Zn2Mn3O8 (No. 166); PBE; unit cell volume (hexagonal axes): 418.1 Å³; number of atoms in the cell: 39
Ni4PdSe8 (No. 12); r²SCAN; unit cell volume (Z = 2): 490.4 Å³
Li3N (P6/mmm); PET-OMAD-S (machine-learned potential); unit cell volume: 43.25 Å³; number of formula units Z: 1
HfZrTiPd2Ni2As4 (Pm); PBEsol; unit cell volume (Z = 1): 177.5 Å³
K3CeTa2O9 (No. 164); r²SCAN; unit cell volume: 214.2 Å³; number of atoms in the cell: 15
SrAuBi (P63mc); r²SCAN; unit cell volume: 179.5 Å³; number of atoms in the cell: 6
TaGe3 (I4/mmm); SevenNet-l3i5 (machine-learned potential); unit cell volume (8 atoms): 139.0 Å³
Fe5Al3 (No. 229); LDA; unit cell volume: 173.0 Å³; number of atoms in the cell: 16; volume per atom: 10.81 Å³
LaLuAl2O6 (No. 121); r²SCAN; unit cell volume: 208.0 Å³; number of atoms in the cell: 20
Ca7MgPd (No. 216); r²SCAN; unit cell volume (36 atoms): 1361 Å³; volume per atom: 37.81 Å³
AlB3N3P (R3m); LDA; unit cell volume (hexagonal axes): 199.8 Å³; number of atoms in the cell: 24
LaCd2 (P6/mmm); PBE; unit cell volume: 81.54 Å³; number of formula units Z: 1
W4S4TeSe3 (Cm); rev-vdW-DF2; unit cell volume: 476.0 Å³; number of formula units Z: 2; volume per atom: 19.84 Å³
SnTi2O6 (C2); rigid-ion Morse (force field) (remark: doubtful); unit cell volume (18 atoms): 372.7 Å³
BaMgVF6 (No. 10); r2SCAN+U; unit cell volume (Z = 5): 648.9 Å³; volume per atom: 14.42 Å³
LiAlO2 (No. 166); rigid-ion Morse (force field); unit cell volume (hexagonal axes, 12 atoms): 119.4 Å³; volume per atom: 9.949 Å³